First-principles data

Crystal & Symmetry & Case & Method & Result \\
\hline
MgZn2N2 & P-3m1 & (0001) surface, ending in Zn over N & r²SCAN & outer atoms move out from slab middle (Zn) -0.06 Å \\
TbAg2Si2(101) surface & I4/mmm & terminated by half a layer of Tb over Ag & r²SCAN & outer atoms move out from slab middle (Tb) -0.42 Å \\
YTi2Al4(100) surface & I4/mmm & terminated by 2 Al over YTi2 & r²SCAN & outer atoms move out from slab middle (Al) -0.04 Å \\
TmNiGa(001) surface & Pnma & terminated by Tm over Ni & r²SCAN & outer atoms move out from slab middle (Tm) -0.18 Å \\
AgNb3O8(011) surface & Ibam & terminated by O over O & r²SCAN & outer atoms move out from slab middle (O) 0.20 Å \\
Sr3Zn2In4(010) surface & C2/m & terminated by Sr3Zn2In4 over Sr3Zn2In4 & r²SCAN & outer atoms move out from slab middle (Sr) 0.05 Å; outer atoms move out from slab middle (Zn) -0.13 Å \\
orthorhombic RuTe2(101) surface & - & terminated by Te over Ru & r²SCAN & outer atoms move out from slab middle (Te) -0.09 Å \\
Ba7Zr(BO3)6(11-20) surface & R-3 & terminated by half a layer of Ba2O2 over Ba & r²SCAN & outer atoms move out from slab middle (Ba) -0.22 Å; outer atoms move out from slab middle (O) -0.18 Å \\
Ba2V2O7 & C2/m & (110) surface, ending in O over O and Ba & r²SCAN & outer atoms move out from slab middle (O) -0.28 Å \\
SrMg3Si3(100) surface & Cmcm & terminated by SrMg3Si3 over SrMg3Si3 & r²SCAN & outer atoms move out from slab middle (Sr) -0.07 Å \\
CaLaMg(001) surface & P4/nmm & terminated by Ca over Mg & r²SCAN & outer atoms move out from slab middle (Ca) 0.07 Å \\
YRh2Ge2(103) surface & I4/mmm & terminated by Rh over Ge & r²SCAN & outer atoms move out from slab middle (Rh) -0.37 Å \\
ZnTiN2(100) surface & Pna21 & terminated by ZnTiN2 over ZnTiN2 & r²SCAN & outer atoms move out from slab middle (N) -0.06 Å; outer atoms move out from slab middle (Ti) -0.03 Å; outer atoms move out from slab middle (Zn) -0.39 Å \\
SrVHTeO6(001) surface & P21/c & terminated by O over O and Sr & r²SCAN & outer atoms move out from slab middle (O) 0.07 Å \\
NaSm3SiS7 & P63 & (11-20) surface, ending in half a plane of Na2Si2S2 over 2 S & r²SCAN & outer atoms move out from slab middle (Si) -1.07 Å; outer atoms move out from slab middle (S) -0.20 Å; outer atoms move out from slab middle (Na) 0.32 Å \\
CaYCuSe3(010) surface & Cmcm & terminated by Ca over 2 Se & r²SCAN & outer atoms move out from slab middle (Ca) -0.71 Å \\
CuZn2IrO6 & P21/c & (001) surface, ending in Zn over O & r²SCAN & outer atoms move out from slab middle (Zn) -0.47 Å \\
YSc2AlC(101) surface & P4/mmm & terminated by half a layer of YSc over ScAlC & r²SCAN & outer atoms move out from slab middle (Y) -0.32 Å; outer atoms move out from slab middle (Sc) -0.49 Å \\
KCu4S3(100) surface & P4/mmm & terminated by half a layer of Cu2S2 over KCu2S & r²SCAN & outer atoms move out from slab middle (Cu) -0.24 Å; outer atoms move out from slab middle (S) 0.12 Å \\
Sc6Pd5Ge & Immm & (001) surface, ending in Sc2Pd2 over Sc2PdGe & r²SCAN & outer atoms move out from slab middle (Pd) -0.28 Å; outer atoms move out from slab middle (Sc) 0.05 Å \\
orthorhombic Ni3Sn2(101) surface & - & terminated by NiSn over 2 Ni & r²SCAN & outer atoms move out from slab middle (Sn) -0.06 Å; outer atoms move out from slab middle (Ni) -0.19 Å \\
B2S3(101) surface & P21/c & terminated by S (out of BS) over B (out of BS), S, BS, B4S6, BS, S, BS, BS and S & r2SCAN+rVV10 & outer atoms move out from slab middle (S) -0.03 Å \\
ScPtSn(10-10) surface & P-62c & terminated by Sc over Sc and 2 Pt & r²SCAN & outer atoms move out from slab middle (Sc) -0.28 Å \\
Hg3ZnS4 & P-43m & (110) surface, ending in half a plane of Hg over S & r2SCAN+rVV10 & outer atoms move out from slab middle (Hg) -0.68 Å \\